crystal, symmetry, theory, result
Co6TaW, P-6m2, r2SCAN, field gradient Vzz (Ta) -7.22 ×10²¹ V/m²; field gradient's asymmetry (Ta) 0.12; quadrupole coupling size (Ta) 553 MHz; highest NQR line (Ta) 118 MHz; field gradient Vzz (W) -7.92 ×10²¹ V/m²; field gradient's asymmetry (W) 0.57
FeNi4Ti5, P4/mmm, r2SCAN, field gradient Vzz (Fe) -0.01 ×10²¹ V/m²
Br6TlU, Cc, r2SCAN+rVV10, field gradient Vzz (Tl) 4.33 ×10²¹ V/m²; field gradient's asymmetry (Tl) 0.37
Y3Rh2Ga9, Immm, r2SCAN, field gradient Vzz (Rh) -1.77 ×10²¹ V/m²; field gradient's asymmetry (Rh) 0.46
Ac2I7K, Cmmm, r2SCAN+rVV10, field gradient Vzz (K) 0.36 ×10²¹ V/m²; field gradient's asymmetry (K) 0.80; quadrupole coupling size (K) 0.531 MHz; highest NQR line (K) 0.293 MHz; field gradient Vzz (Ac) 7.80 ×10²¹ V/m²; field gradient's asymmetry (Ac) 0.76
AlK2NaP2, Ibam, r2SCAN+rVV10, field gradient Vzz (P) -2.95 ×10²¹ V/m²; field gradient's asymmetry (P) 0.00
Al2V3W3, R32, r2SCAN, field gradient Vzz (Al) 0.31 ×10²¹ V/m²; field gradient's asymmetry (Al) 0.00; quadrupole coupling size (Al) 1.09 MHz; highest NQR line (Al) 0.328 MHz
GdFe4B, P6/mmm, r2SCAN, field gradient Vzz (B) -0.64 ×10²¹ V/m²; field gradient's asymmetry (B) 0.00; quadrupole coupling size (B) 0.629 MHz; highest NQR line (B) 0.314 MHz
Co4Ir, I4/m, r2SCAN, field gradient Vzz (Co) -1.03 ×10²¹ V/m²; field gradient's asymmetry (Co) 0.74; quadrupole coupling size (Co) 10.5 MHz; highest NQR line (Co) 2.12 MHz
Y3InAl3, C2/m, r2SCAN, field gradient Vzz (In) 6.45 ×10²¹ V/m²; quadrupole coupling size (In) 120 MHz; highest NQR line (In) 19.8 MHz
RuO(PO4), C2/c, r2SCAN, field gradient Vzz (Ru) -13.3 ×10²¹ V/m²; field gradient's asymmetry (Ru) 0.07; quadrupole coupling size (Ru) 148 MHz; highest NQR line (Ru) 44.4 MHz; field gradient Vzz (P) -1.09 ×10²¹ V/m²; field gradient's asymmetry (P) 0.74
Li3Tl3CdBr8, R-3m, r2SCAN+rVV10, field gradient Vzz (Li) -0.01 ×10²¹ V/m²; field gradient's asymmetry (Li) 0.35; quadrupole coupling size (Li) 0.010 MHz; highest NQR line (Li) 0.005 MHz; field gradient Vzz (Tl) -8.90 ×10²¹ V/m²; field gradient's asymmetry (Tl) 0.03